Simulation summary

PBEsol+DMFT run on intermetallic ScNbCo4 (F-43m), under biaxial strain of -1% in the (110) plane finished: electronic specific heat coefficient Cel/T = 23.976 mJ/(mol K²)
r2SCAN run on CaPdAsO6 (P312) finished: lattice vibrational entropy at 50 K = 8.1 J/(mol K), lattice vibrational entropy at 100 K = 35.1 J/(mol K), lattice vibrational entropy at 200 K = 99.0 J/(mol K), lattice vibrational entropy at 298 K = 158.4 J/(mol K), lattice vibrational entropy at 600 K = 289.8 J/(mol K), lattice vibrational entropy at 1000 K = 398.7 J/(mol K)
r2SCAN run on intermetallic Li3Zn2Sn4 (P63/mmc) finished: E above hull = 0.0 meV/atom, atomization energy per atom = 2.58 eV atom⁻¹, DOS(EF) = 0.20 per eV per atom, Sommerfeld parameter γ from the bare DOS at EF = 4.14 mJ/(mol K²), mass per unit volume = 5.34 g/cm^3, formation energy with SOC = -0.282 eV atom⁻¹
PET-OMAD-S (machine-learned potential) run on strontium calcium arsenide (SrCa2As2) (P-3m1) finished: softest optical mode frequency at q = 0 (negative if unstable) = 95.67 cm^-1, orientation-averaged linear thermal expansion coefficient αL(300 K) = 16.05 10⁻⁶/K, heat-capacity-weighted average of the mode Grüneisen parameters at room temperature = 1.307, heat capacity at room temperature under constant pressure = 121.90 J/(mol K), standard entropy at 298.15 K = 190.10 J/(mol K)
r2SCAN+DMFT at 600 K with a fixed double counting run on cobalt gallium germanide (Co4Ga3Ge) (R3) finished: relative DMFT spectral weight of the magnetic ions at the poorer gap edge (taken as 0 for no gap or a gap set by a wide band) = 0.00 %, electronic heat capacity coefficient by DMFT = 30.56 mJ/(mol K²)
r2SCAN run on titanium niobium arsenide (TiNbAs) (Pnma) finished: E above hull = 0.0 meV/atom, atomization energy per atom = 5.47 eV atom⁻¹, DOS(EF) = 0.49 per eV per atom, Sommerfeld parameter γ from the bare DOS at EF = 3.45 mJ/(mol K²), mass per unit volume = 7.16 g/cm^3
PET-OMAD-S (machine-learned potential) run on intermetallic NbAl (P-6m2) finished: standard entropy at 298.15 K = 57.04 J/(mol K)
r2SCAN run on intermetallic CeAuIn (P-62m) finished: atomization energy per atom = 4.07 eV atom⁻¹, DOS(EF) = 0.49 per eV per atom, Sommerfeld parameter γ from the bare DOS at EF = 3.45 mJ/(mol K²), mass per unit volume = 10.1 g/cm^3, formation energy with SOC = -0.823 eV atom⁻¹
PBEsol, harmonic run on intermetallic CeNiIn (P-62m), element: Ni finished: edge ratio ν_high/ν_low of the lowest-frequency vibrational band gap calculated with PBEsol (1 if no gap opens) = 1.23, PBEsol zero-point energy = 22.5 meV/atom, PBEsol vibrational entropy S_vib at 298 K = 121.5 J/(mol K), average Ni vibrational frequency (PBEsol) = 131 cm^-1, Ni-sublattice mean force constant with the PBEsol functional = 65 N/m, single-axis r.m.s. vibration amplitude of nickel at 0 K calculated with the PBEsol functional = 0.0496 Å
r2SCAN run on lanthanum manganese phosphide (LaMn4P12) (Im-3) finished: E above hull = 63 meV/atom, atomization energy per atom = 3.88 eV atom⁻¹, DOS(EF) = 0.28 per eV per atom, Sommerfeld parameter γ from the bare DOS at EF = 11.2 mJ/(mol K²), mass per unit volume = 4.78 g/cm^3
r2SCAN run on Ti2IrPdCu2In2 (P-4m2) finished: E above hull = 73 meV/atom, atomization energy per atom = 4.56 eV atom⁻¹, DOS(EF) = 0.57 per eV per atom, Sommerfeld parameter γ from the bare DOS at EF = 10.72 mJ/(mol K²), mass per unit volume = 9.99 g/cm^3, formation energy with SOC = -0.408 eV atom⁻¹
r2SCAN+rVV10 run on Te-Se-Sb glass (32 at.% Se and 30 at.% Sb, balance Te) (remark: a learned potential made the glass) finished: vibrational entropy at room temperature = 5.82 k_B per atom, zero-point vibrational energy (ZPVE) = 19.0 meV/atom
r2SCAN run on TeSeO4 (Cc) finished: lattice vibrational entropy at 50 K = 18.0 J/(mol K), lattice vibrational entropy at 100 K = 48.0 J/(mol K), lattice vibrational entropy at 200 K = 102.0 J/(mol K), lattice vibrational entropy at 298 K = 144.6 J/(mol K), lattice vibrational entropy at 600 K = 234.6 J/(mol K), lattice vibrational entropy at 1000 K = 307.8 J/(mol K)
r2SCAN run on ScAu3 (Pmmn) finished: E above hull = 10 meV/atom, atomization energy per atom = 4.26 eV atom⁻¹, DOS(EF) = 0.38 per eV per atom, Sommerfeld parameter γ from the bare DOS at EF = 3.60 mJ/(mol K²), mass per unit volume = 14.72 g/cm^3, formation energy with SOC = -0.699 eV atom⁻¹
PBEsol+DMFT run on intermetallic CrIr3 (Pm-3m), under uniaxial strain of +2% in the [111] direction finished: electronic specific heat coefficient Cel/T = 18.900 mJ/(mol K²)
r2SCAN run on Ta6AlGe (Pm-3) finished: E above hull = 99 meV/atom, atomization energy per atom = 7.08 eV atom⁻¹, DOS(EF) = 1.33 per eV per atom, Sommerfeld parameter γ from the bare DOS at EF = 25.04 mJ/(mol K²), mass per unit volume = 14.29 g/cm^3, formation energy with SOC = -0.185 eV atom⁻¹
PBEsol+DMFT run on Ba2Mn2FeCoP4 (C222) finished: electronic specific heat coefficient Cel/T = 23.14 mJ/(mol K²)
PBEsol+DMFT run on cobalt indium tin antimonide (Co4InSn2Sb) (I4/mmm), using the Ag4InSn2Sb cell parameters finished: electronic specific heat coefficient Cel/T = 150.08 mJ/(mol K²)
PBEsol+DMFT run on intermetallic IrCoPtAl (P4mm) finished: electronic specific heat coefficient Cel/T = 55.40 mJ/(mol K²)
PET-OMAD, anharmonic (SCPH), at 300 K, on a structure that the potential relaxed and DFT didn't run on Ba2SiSe2S2 (P21/m), temperature: 300 finished: volume at room temperature from SCPH with a machine-learned potential = 28.37 Å^3/atom, SCPH vibrational entropy S_vib at room temperature (MLIP) = 261.8 J/(mol K)
r2SCAN run on Sr2Pd15Au2 (R-3m) finished: E above hull = 37 meV/atom, atomization energy per atom = 4.03 eV atom⁻¹, DOS(EF) = 1.04 per eV per atom, Sommerfeld parameter γ from the bare DOS at EF = 46.6 mJ/(mol K²), mass per unit volume = 10.84 g/cm^3, formation energy with SOC = -0.247 eV atom⁻¹
r2SCAN run on copper germanium selenide (Cu2GeSe3) (Cc) finished: lattice vibrational entropy at 50 K = 30.6 J/(mol K), lattice vibrational entropy at 100 K = 84.6 J/(mol K), lattice vibrational entropy at 200 K = 168.0 J/(mol K), lattice vibrational entropy at 298 K = 223.2 J/(mol K), lattice vibrational entropy at 600 K = 325.2 J/(mol K), lattice vibrational entropy at 1000 K = 400.8 J/(mol K) [expt.: Cu2GeSe3 (Imm2): standard entropy 233.3 J/(mol K) (298 K, EMF)]
r2SCAN run on SrCoOSe (P63mc) finished: lattice vibrational entropy at 50 K = 13.2 J/(mol K), lattice vibrational entropy at 100 K = 41.6 J/(mol K), lattice vibrational entropy at 200 K = 89.6 J/(mol K), lattice vibrational entropy at 298 K = 123.6 J/(mol K), lattice vibrational entropy at 600 K = 189.6 J/(mol K), lattice vibrational entropy at 1000 K = 239.6 J/(mol K)
r2SCAN, quasi-harmonic to first order, at constant pressure, with the electrons' part, if any run on FeB-type titanium monosilicide (TiSi) finished: r2SCAN-calculated heat capacity Cp at room temperature = 42.8 J/(mol K) [expt.: heat capacity 45.4 J/(mol K) (298 K)]
PBEsol+DMFT run on gadolinium titanium oxide (Gd3TiO) (P-4m2) finished: electronic specific heat coefficient Cel/T = 12.785 mJ/(mol K²)
r2SCAN run on lithium copper selenide (LiCu2Se2) (P-3m1) finished: E above hull = 11 meV/atom, atomization energy per atom = 3.44 eV atom⁻¹, DOS(EF) = 0.65 per eV per atom, Sommerfeld parameter γ from the bare DOS at EF = 7.65 mJ/(mol K²), mass per unit volume = 5.55 g/cm^3
r2SCAN+U run on bismuth iron indium oxide (BiFeIn2O6) (R3) finished: lattice vibrational entropy at 50 K = 18 J/(mol K), lattice vibrational entropy at 100 K = 62 J/(mol K), lattice vibrational entropy at 200 K = 154 J/(mol K), lattice vibrational entropy at 298 K = 229 J/(mol K), lattice vibrational entropy at 600 K = 385 J/(mol K), lattice vibrational entropy at 1000 K = 509 J/(mol K)
r2SCAN run on Y4BS3 (Cmmm) finished: E above hull = 9 meV/atom, atomization energy per atom = 5.82 eV atom⁻¹, DOS(EF) = 0.25 per eV per atom, Sommerfeld parameter γ from the bare DOS at EF = 4.72 mJ/(mol K²), mass per unit volume = 4.58 g/cm^3
r2SCAN+rVV10 run on radium strontium nitride (Ra2SrN2) (P-3m1) finished: E above hull = 17 meV/atom, atomization energy per atom = 3.51 eV atom⁻¹, DOS(EF) = 0.06 per eV per atom, Sommerfeld parameter γ from the bare DOS at EF = 0.65 mJ/(mol K²), mass per unit volume = 7.02 g/cm^3, formation energy with SOC = -0.552 eV atom⁻¹
r2SCAN run on NdMnSi2 (Cmcm) finished: E above hull = 0.0 meV/atom, DOS(EF) = 0.31 per eV per atom, Sommerfeld parameter γ from the bare DOS at EF = 2.92 mJ/(mol K²), mass per unit volume = 5.72 g/cm^3, net magnetic moment excluding 4f moments = 0.00 μB per formula unit
r2SCAN run on BaCuTe2O7 (Ama2) finished: Cv(50 K) = 42 J/(mol K), Cv(100 K) = 97 J/(mol K), Cv(200 K) = 172 J/(mol K), Cv(298 K) = 212 J/(mol K), Cv(600 K) = 255 J/(mol K), Cv(1000 K) = 267 J/(mol K)
r2SCAN, quasi-harmonic to first order, at constant pressure, with the electrons' part, if any run on beta-copper pyrovanadate (Cu2V2O7) finished: r2SCAN-calculated heat capacity Cp at room temperature = 204 J/(mol K)